formula  symmetry  theory  spectral position of the reflectivity minimum [nm]  reflectivity at the bottom of the spectral dip [%]
LaAgGa₆ intermetallic  No. 123  r2SCAN meta-GGA  600  57